Compound	Space group	Method	Remark	net magnetic moment μ [μB/atom]
CaNiGa4	Cmcm, #63	r²SCAN	-	0.0
CoCu2O3	Cmmm, #65	HSE06	not the ground state; doubtful	0.2
C16H18Cu3N2O18P4	P-1, #2	r2SCAN+rVV10	-	0.0
NiCo3As3S5	R3, #146	r²SCAN	-	0.2
Sr2CuO2Cl2	I4/mmm, #139	GGA-PBEsol	-	0.0
WOSe	Pbca	r2SCAN+rVV10	-	0.0
chalcopyrite ZnGeAs2	I-42d, #122	r²SCAN	-	0.0
ZnNiAlO4	C2/c, #15	r2SCAN+U	-	0.0